Compound	Symmetry	Method	Non-polar reference's energy above the crystal [meV/atom]
RbBrO₃ (rubidium bromate)	R3m	r²SCAN	618